Computed values

crystal; space group; theory; remark; result
Ca4BiNTe; Cmcm; HSE06 + SOC; -; "undoped thermopower S at 600 K with relaxation time inversely proportional to the DOS 108 μV K⁻¹; undoped thermopower S at 900 K with relaxation time inversely proportional to the DOS 14 μV K⁻¹"
Sn2Sb2Te5; P-3m1, No. 164; r2SCAN + SOC; The undoped crystal's own electrons and holes change the coefficient by 10 μV/K or more up to 10¹⁸ per cm³ at 300 K, up to 10¹⁹ at 600 K and up to 10²⁰ at 900 K, and the second set's often at heavier doping and lower temperature too. Those values hang on the gap, and on giving electrons and holes the same relaxation time. r2SCAN usually makes a gap too narrow. HSE06 gives these bands a gap of 0.15 eV; "undoped thermopower S at 300 K with relaxation time inversely proportional to the DOS 31 μV K⁻¹; undoped thermopower S at 600 K with relaxation time inversely proportional to the DOS 24 μV K⁻¹"
RbSc5Te8; C2/m, No. 12; HSE06 + SOC; -; "undoped thermopower S at 600 K with relaxation time inversely proportional to the DOS 535 μV K⁻¹; undoped thermopower S at 900 K with relaxation time inversely proportional to the DOS 358 μV K⁻¹"
Ag3PO4; I-42m; r2SCAN + SOC; The undoped crystal's own electrons and holes change the coefficient by 10 μV/K or more up to 10¹⁹ per cm³ at 600 K and up to 10²⁰ at 900 K, and the second set's often at heavier doping and lower temperature too. Those values, of which some even have their sign reversed, hang on the gap, and on giving electrons and holes the same relaxation time. r2SCAN usually makes a gap too narrow. HSE06 gives these bands a gap of 1.64 eV; "undoped thermopower S at 300 K with relaxation time inversely proportional to the DOS -707 μV K⁻¹; undoped thermopower S at 600 K with relaxation time inversely proportional to the DOS -362 μV K⁻¹; undoped thermopower S at 900 K with relaxation time inversely proportional to the DOS -250 μV K⁻¹"
Ba6TeSe2S3; C2/m, No. 12; r2SCAN + SOC; -; undoped thermopower S at 900 K with relaxation time inversely proportional to the DOS -604 μV K⁻¹
Cs2Pd3Se4; Fmmm, No. 69; HSE06 + SOC; -; undoped thermopower S at 900 K with relaxation time inversely proportional to the DOS -122 μV K⁻¹
ScNiP; Pnma, No. 62; r2SCAN + SOC; The undoped crystal's own electrons and holes change the coefficient by 10 μV/K or more up to 10²⁰ per cm³ at 300 K, up to 10²⁰ at 600 K and up to 10²¹ at 900 K, and the second set's often at heavier doping and lower temperature too. Those values, of which some even have their sign reversed, hang on the overlap, and on giving electrons and holes the same relaxation time. r2SCAN can close a real gap. HSE06 gives these bands no gap; "undoped thermopower S at 300 K with relaxation time inversely proportional to the DOS 27 μV K⁻¹; undoped thermopower S at 600 K with relaxation time inversely proportional to the DOS 18 μV K⁻¹; undoped thermopower S at 900 K with relaxation time inversely proportional to the DOS 8 μV K⁻¹"
ZrSe2; P6_3mc, No. 186; HSE06 + SOC; -; "undoped thermopower S at 600 K with relaxation time inversely proportional to the DOS 650 μV K⁻¹; undoped thermopower S at 900 K with relaxation time inversely proportional to the DOS 402 μV K⁻¹"
Cu2GeTe3; Imm2, No. 44; r2SCAN + SOC; The undoped crystal's own electrons and holes change the coefficient by 10 μV/K or more up to 10²¹ per cm³ at 300 K, up to 10²¹ at 600 K and up to 10²¹ at 900 K, and the second set's often at heavier doping and lower temperature too. Those values, of which some even have their sign reversed, hang on the overlap, and on giving electrons and holes the same relaxation time. r2SCAN can close a real gap; "undoped thermopower S at 300 K with relaxation time inversely proportional to the DOS -9 μV K⁻¹; undoped thermopower S at 600 K with relaxation time inversely proportional to the DOS -14 μV K⁻¹; undoped thermopower S at 900 K with relaxation time inversely proportional to the DOS -15 μV K⁻¹"
Rb4OBr2; I4/mmm, No. 139; r2SCAN + SOC; The undoped crystal's own electrons and holes change the coefficient by 10 μV/K or more up to 10¹⁹ per cm³ at 900 K, and the second set's often at heavier doping and lower temperature too. Those values hang on the gap, and on giving electrons and holes the same relaxation time. r2SCAN usually makes a gap too narrow. HSE06 gives these bands a gap of 1.70 eV; "undoped thermopower S at 600 K with relaxation time inversely proportional to the DOS -751 μV K⁻¹; undoped thermopower S at 900 K with relaxation time inversely proportional to the DOS -501 μV K⁻¹"
2H-WS2; -; r2SCAN + SOC; The undoped crystal's own electrons and holes change the coefficient by 10 μV/K or more up to 10¹⁸ per cm³ at 900 K, and the second set's often at heavier doping and lower temperature too. Those values hang on the gap, and on giving electrons and holes the same relaxation time. r2SCAN usually makes a gap too narrow. HSE06 gives these bands a gap of 1.60 eV; "undoped thermopower S at 600 K with relaxation time inversely proportional to the DOS 817 μV K⁻¹; undoped thermopower S at 900 K with relaxation time inversely proportional to the DOS 572 μV K⁻¹"
LiSrAs; Pnma, No. 62; HSE06 + SOC; -; undoped thermopower S at 900 K with relaxation time inversely proportional to the DOS 225 μV K⁻¹
B20 RuGe; -; HSE06 + SOC; -; "undoped thermopower S at 300 K with relaxation time inversely proportional to the DOS 624 μV K⁻¹; undoped thermopower S at 600 K with relaxation time inversely proportional to the DOS 316 μV K⁻¹; undoped thermopower S at 900 K with relaxation time inversely proportional to the DOS 226 μV K⁻¹"
Ba4BiSbO; I4mm, No. 107; HSE06 + SOC; -; "undoped thermopower S at 600 K with relaxation time inversely proportional to the DOS -147 μV K⁻¹; undoped thermopower S at 900 K with relaxation time inversely proportional to the DOS -114 μV K⁻¹"
SrZnPF; P4/nmm; r2SCAN + SOC; The undoped crystal's own electrons and holes change the coefficient by 10 μV/K or more up to 10¹⁸ per cm³ at 900 K, and the second set's often at heavier doping and lower temperature too. Those values hang on the gap, and on giving electrons and holes the same relaxation time. r2SCAN usually makes a gap too narrow. HSE06 gives these bands a gap of 1.69 eV; "undoped thermopower S at 600 K with relaxation time inversely proportional to the DOS -943 μV K⁻¹; undoped thermopower S at 900 K with relaxation time inversely proportional to the DOS -628 μV K⁻¹"
Zr3Pd4Bi2Sb2; I-42m, No. 121; r2SCAN + SOC; The undoped crystal's own electrons and holes change the coefficient by 10 μV/K or more up to 10¹⁸ per cm³ at 600 K and up to 10¹⁹ at 900 K, and the second set's often at heavier doping and lower temperature too. Those values, of which some even have their sign reversed, hang on the gap, and on giving electrons and holes the same relaxation time. HSE06 gives these bands a gap of 0.58 eV; "undoped thermopower S at 300 K with relaxation time inversely proportional to the DOS -708 μV K⁻¹; undoped thermopower S at 600 K with relaxation time inversely proportional to the DOS -314 μV K⁻¹; undoped thermopower S at 900 K with relaxation time inversely proportional to the DOS -178 μV K⁻¹"
α-TiNI; -; r2SCAN + SOC; The undoped crystal's own electrons and holes change the coefficient by 10 μV/K or more up to 10¹⁹ per cm³ at 300 K, up to 10²⁰ at 600 K and up to 10²⁰ at 900 K, and the second set's often at heavier doping and lower temperature too. Those values, of which some even have their sign reversed, hang on the gap, and on giving electrons and holes the same relaxation time. r2SCAN usually makes a gap too narrow. HSE06 gives these bands a gap of 0.47 eV; "undoped thermopower S at 300 K with relaxation time inversely proportional to the DOS 28 μV K⁻¹; undoped thermopower S at 600 K with relaxation time inversely proportional to the DOS -6 μV K⁻¹; undoped thermopower S at 900 K with relaxation time inversely proportional to the DOS -31 μV K⁻¹"
V2Mo2O11; R-3m, No. 166; r2SCAN + SOC; The undoped crystal's own electrons and holes change the coefficient by 10 μV/K or more up to 10¹⁸ per cm³ at 600 K and up to 10¹⁹ at 900 K, and the second set's often at heavier doping and lower temperature too. Those values, of which some even have their sign reversed, hang on the gap, and on giving electrons and holes the same relaxation time. r2SCAN usually makes a gap too narrow. HSE06 gives these bands a gap of 1.74 eV; "undoped thermopower S at 600 K with relaxation time inversely proportional to the DOS -761 μV K⁻¹; undoped thermopower S at 900 K with relaxation time inversely proportional to the DOS -516 μV K⁻¹"
antiperovskite Ca3BiN; -; r2SCAN + SOC; The undoped crystal's own electrons and holes change the coefficient by 10 μV/K or more up to 10¹⁸ per cm³ at 600 K and up to 10¹⁹ at 900 K, and the second set's often at heavier doping and lower temperature too. Those values hang on the gap, and on giving electrons and holes the same relaxation time. r2SCAN usually makes a gap too narrow. HSE06 gives these bands a gap of 0.63 eV; "undoped thermopower S at 300 K with relaxation time inversely proportional to the DOS 502 μV K⁻¹; undoped thermopower S at 600 K with relaxation time inversely proportional to the DOS 274 μV K⁻¹; undoped thermopower S at 900 K with relaxation time inversely proportional to the DOS 189 μV K⁻¹"
Sc2O2Te; I4/mmm; HSE06 + SOC; -; "undoped thermopower S at 300 K with relaxation time inversely proportional to the DOS 489 μV K⁻¹; undoped thermopower S at 600 K with relaxation time inversely proportional to the DOS 265 μV K⁻¹; undoped thermopower S at 900 K with relaxation time inversely proportional to the DOS 189 μV K⁻¹"
Te2Se; P6_3mc, No. 186; HSE06 + SOC; -; "undoped thermopower S at 300 K with relaxation time inversely proportional to the DOS -669 μV K⁻¹; undoped thermopower S at 600 K with relaxation time inversely proportional to the DOS -327 μV K⁻¹; undoped thermopower S at 900 K with relaxation time inversely proportional to the DOS -210 μV K⁻¹"
TlSe-type InGaTe2; I4/mcm, No. 140; r2SCAN + SOC; The undoped crystal's own electrons and holes change the coefficient by 10 μV/K or more up to 10²⁰ per cm³ at 300 K, up to 10²⁰ at 600 K and up to 10²⁰ at 900 K, and the second set's often at heavier doping and lower temperature too. Those values, of which some even have their sign reversed, hang on the overlap, and on giving electrons and holes the same relaxation time. r2SCAN can close a real gap. HSE06 gives these bands a gap of 0.05 eV; "undoped thermopower S at 300 K with relaxation time inversely proportional to the DOS 18 μV K⁻¹; undoped thermopower S at 600 K with relaxation time inversely proportional to the DOS 15 μV K⁻¹; undoped thermopower S at 900 K with relaxation time inversely proportional to the DOS 8 μV K⁻¹"
spinel AgIn5S8; -; HSE06 + SOC; -; "undoped thermopower S at 600 K with relaxation time inversely proportional to the DOS -684 μV K⁻¹; undoped thermopower S at 900 K with relaxation time inversely proportional to the DOS -427 μV K⁻¹"
rock-salt YN; -; HSE06 + SOC; -; "undoped thermopower S at 600 K with relaxation time inversely proportional to the DOS -642 μV K⁻¹; undoped thermopower S at 900 K with relaxation time inversely proportional to the DOS -473 μV K⁻¹"
1T-PtS2; P-3m1, No. 164; HSE06 + SOC; -; "undoped thermopower S at 600 K with relaxation time inversely proportional to the DOS -495 μV K⁻¹; undoped thermopower S at 900 K with relaxation time inversely proportional to the DOS -156 μV K⁻¹"
SrYScTe4; P2/m; HSE06 + SOC; -; "undoped thermopower S at 600 K with relaxation time inversely proportional to the DOS 385 μV K⁻¹; undoped thermopower S at 900 K with relaxation time inversely proportional to the DOS 250 μV K⁻¹"
AgBiZrS4; Imma, No. 74; HSE06 + SOC; -; undoped thermopower S at 900 K with relaxation time inversely proportional to the DOS -197 μV K⁻¹
Ag2HgSnTeS3; Cm, No. 8; HSE06 + SOC; -; "undoped thermopower S at 600 K with relaxation time inversely proportional to the DOS -526 μV K⁻¹; undoped thermopower S at 900 K with relaxation time inversely proportional to the DOS -340 μV K⁻¹"
wurtzite GeSi; P63mc; r2SCAN + SOC; The undoped crystal's own electrons and holes change the coefficient by 10 μV/K or more up to 10¹⁸ per cm³ at 600 K and up to 10¹⁹ at 900 K, and the second set's often at heavier doping and lower temperature too. Those values, of which some even have their sign reversed, hang on the gap, and on giving electrons and holes the same relaxation time. r2SCAN usually makes a gap too narrow. HSE06 gives these bands a gap of 0.91 eV; "undoped thermopower S at 300 K with relaxation time inversely proportional to the DOS 875 μV K⁻¹; undoped thermopower S at 600 K with relaxation time inversely proportional to the DOS 417 μV K⁻¹; undoped thermopower S at 900 K with relaxation time inversely proportional to the DOS 266 μV K⁻¹"
SmMgGa; P-62m; r2SCAN + SOC; The undoped crystal's own electrons and holes change the coefficient by 10 μV/K or more up to 10²⁰ per cm³ at 300 K, up to 10²¹ at 600 K and up to 10²¹ at 900 K, and the second set's often at heavier doping and lower temperature too. Those values, of which some even have their sign reversed, hang on the overlap, and on giving electrons and holes the same relaxation time. r2SCAN can close a real gap. In the DFT code and without spin-orbit coupling, HSE06 gives these bands no gap; "undoped thermopower S at 300 K with relaxation time inversely proportional to the DOS 14 μV K⁻¹; undoped thermopower S at 600 K with relaxation time inversely proportional to the DOS 11 μV K⁻¹; undoped thermopower S at 900 K with relaxation time inversely proportional to the DOS 4 μV K⁻¹"
InGeTe3; P-31m; HSE06 + SOC; -; "undoped thermopower S at 600 K with relaxation time inversely proportional to the DOS 369 μV K⁻¹; undoped thermopower S at 900 K with relaxation time inversely proportional to the DOS 103 μV K⁻¹"
LaPdBi; F-43m; HSE06 + SOC; -; "undoped thermopower S at 300 K with relaxation time inversely proportional to the DOS 398 μV K⁻¹; undoped thermopower S at 600 K with relaxation time inversely proportional to the DOS 211 μV K⁻¹; undoped thermopower S at 900 K with relaxation time inversely proportional to the DOS 147 μV K⁻¹"